At the r2SCAN+rVV10 level, Ac$_{5}$AgS$_{4}$ (P4/mmm, #123) shows a magnetic moment of 0.00 μB per formula unit.
At the r2SCAN meta-GGA level, ZrFe$_{6}$Ge$_{4}$ (R$\bar{3}$m, #166) shows a magnetic moment of 0.00 μB per formula unit.
At the r2SCAN meta-GGA level, Fe$_{6}$CoNi$_{2}$Pd$_{3}$ (C2/m, #12) (remark: another spin order may be lower) shows a magnetic moment of 22.22 μB per formula unit.
At the r2SCAN meta-GGA level, Cs$_{3}$NpO$_{4}$(OH)$_{2}$·3H$_{2}$O (C2/c, #15) shows a magnetic moment of 0.00 μB per formula unit.